compound; symmetry; case; functional; volume per atom [Å³ per atom]
K₃ThF₇; Cm; -; r²SCAN; 20
CaCo₅Si₃; Cmcm; -; r²SCAN; 14
Sr₃Cu₂Fe₂O₅S₂; I4/mmm; -2% equibiaxial strain in (001); SevenNet-l3i5 (machine-learned potential); 15
W₂ZnO₄; Fd3̄m; -2.25% equibiaxial strain in (111); r²SCAN; 11
Hf₂NbSb; P4/mmm; -; r²SCAN; 21
Sc3Ir4Zn; R-3m; -; PBEsol; 15
Ca₄ZnTe₅; R3̄m; -; PBEsol; 30
Ga7AlN5As3; P3m1; -1.5% biaxial strain in the (0001) plane; SOGGA; 15